According to r²SCAN, the (11-20) surface of V2Fe (space group P-3m1) (8.1 Å film) has a work function of 4.72 eV.
According to r²SCAN, the (01-12) surface of Nb6Zn7 (space group R-3m) (NbZn2-terminated, with Nb beneath) has a work function of 4.22 eV.
According to r²SCAN, the (011) surface of SrCa2Zn4 (space group Immm) (ending in Zn over Ca) has a work function of 3.34 eV.
According to r²SCAN, the (101) surface of CaAu (space group Pnma) has a work function of 2.56 eV.
At the r2SCAN+rVV10 level, the (110) surface of ScIrTe (space group Pnma) shows a work function of 3.99 eV.
According to r²SCAN, the (101) surface of Hf3Si2 (space group P4/mbm) (9.6 Å film) has a work function of 3.70 eV.
According to HSE, the (010) surface of La5CoAu2 (space group Pbam) (18.6 Å film) has a work function of 2.62 eV.
According to r2SCAN+rVV10, the (10-14) surface of mu-Nb6Co7 (space group R-3m) has a work function of 4.02 eV.
According to r²SCAN, the (100) surface of Fe2CoGa (space group F-43m) (FeGa-terminated, with FeCo beneath) has a work function of 3.85 eV.
At the r²SCAN level, the (0001) surface of SmAuGe (space group P63mc) (ending in half a plane of Sm over Au) shows a work function of 2.22 eV.
At the HSE level, the (101) surface of ThFe2Ge2 (space group I4/mmm) (11.3 Å film) shows a work function of 4.58 eV.
According to r²SCAN, the (01-15) surface of MnFe6Co (space group R-3m) has a work function of 4.10 eV.